DFT results

| crystal | symmetry | method | mass per unit volume [g/cm³] | energy relative to competing phases [meV atom⁻¹] | density of states at the Fermi energy [per eV per atom] |
|---|---|---|---|---|---|
| Ho₄OsTe | Pnma | r²SCAN+rVV10 | 10.63 | 0 | 0.71 |